formula & symmetry & method & result \\
\hline
Ga$_{26}$SbN$_{27}$ & Fm$\bar{3}$m & r2SCANh & conventional cell volume (216 atoms) 2056 Å³ \\
TaW$_3$Si$_8$ & P2/m & PET-OMAD-S (machine-learned potential) & conventional cell volume 163.4 Å³; number of atoms in the cell 12; volume per atom 13.61 Å³ \\
Al$_4$CuAg & Cmme & PET-MAD-S 1.6 (machine-learned potential) & conventional cell volume (24 atoms) 382.7 Å³ \\
pyrochlore NbTlO$_3$ & - & r2SCAN+rVV10 & conventional cell volume 1203 Å³; number of atoms in the cell 80; volume per atom 15.04 Å³ \\